{"compound": "Ba2O6RuSb2Sr", "space_group": "P-3m1, no. 164", "method": "PBEsol+DMFT", "electronic specific-heat coefficient γ [mJ/(mol K²)]": 7.24}
{"compound": "Y2Au3ZnAl4", "space_group": "P-4m2", "method": "r2SCAN meta-GGA", "E_above_hull [meV per atom]": 0.0, "cohesive energy [eV/atom]": 4.16, "DOS(EF) [per eV per atom]": 0.38, "unenhanced Sommerfeld coefficient γ [mJ/(mol K²)]": 8.9, "calculated density [g/cm³]": 8.15, "E_form (SOC) [eV/atom]": -0.755}
{"compound": "CoTi5Zn4", "space_group": "P4/mmm, no. 123", "method": "r2SCAN meta-GGA", "E_above_hull [meV per atom]": 28, "cohesive energy [eV/atom]": 3.67, "DOS(EF) [per eV per atom]": 0.43, "unenhanced Sommerfeld coefficient γ [mJ/(mol K²)]": 10.2, "calculated density [g/cm³]": 6.18}
{"compound": "Sr2CeIrO6", "space_group": "P21/c", "method": "r2SCAN meta-GGA", "50 K vibrational entropy [J/(mol K)]": 20, "100 K vibrational entropy [J/(mol K)]": 70, "200 K vibrational entropy [J/(mol K)]": 168, "298 K vibrational entropy [J/(mol K)]": 245, "600 K vibrational entropy [J/(mol K)]": 403, "1000 K vibrational entropy [J/(mol K)]": 526}